First-principles data

Q: What does r2SCAN+rVV10 give for EuPtBi (F-43m)?
A: The magnetic moment is 0.00 μB per formula unit.